Computed values

We ran r²SCAN+rVV10 on C4H12CuN8 (P-1) and found that its net magnetic moment is 0.00 μB/formula unit.
When CrB2 (chromium boride) (P6_3/mmc) is calculated with r²SCAN, the net magnetic moment is 0.00 μB/formula unit.